crystal & symmetry & theory & result \\
\hline
LaCu$_2$InO$_4$ (lanthanum copper indium oxide) & P$\bar{3}$m1, no. 164 & HSE06 & unit cell volume (8 atoms) 128.2 Å³; volume per atom 16.02 Å³ \\
In2AlSb3 & C2221 & r²SCAN & cell volume 794.7 Å³; number of atoms in the cell 24; volume per atom 33.11 Å³ \\
intermetallic ZrNi$_6$Al & P4/mmm, no. 123 & AM05 & unit cell volume (Z = 1) 93.67 Å³ \\
Ba$_2$SrS$_3$ (barium strontium sulfide) & Immm, no. 71 & SOGGA11 & cell volume V (12 atoms) 385.7 Å³ \\
PtAu$_2$O$_5$ (platinum gold oxide) & P2$_1$/c, no. 14 & r²SCAN & unit cell volume (Z = 4) 415.4 Å³; volume per atom 12.98 Å³ \\
cubic perovskite TlMnCl3 & Pm-3m & r2SCAN+D4 & unit-cell volume (5 atoms) 123.4 Å³ \\
TaZn3 & Pm-3m & PBEsol & unit-cell volume (4 atoms) 57.94 Å³; volume per atom 14.49 Å³ \\
SmHO$_2$ & P2$_1$/m, no. 11 & r²SCAN & conventional cell volume (Z = 2) 95.83 Å³; volume per atom 11.98 Å³ \\
intermetallic MoCuAl$_2$ & P4/mmm, no. 123 & PBEsol & cell volume (Z = 1) 55.27 Å³ \\
Fe3SSe2 & P-6m2 & SevenNet-l3i5 (machine-learned potential) & volume of the conventional unit cell 173.4 Å³; number of formula units Z 2; volume per atom 14.45 Å³ \\
intermetallic AuAgCu & Imm2, no. 44 & HSE06 & unit cell volume 95.19 Å³; number of atoms in the cell 6 \\
ReO3 & P4/mmm & HSE06 & unit-cell volume 51.77 Å³; number of formula units Z 1 \\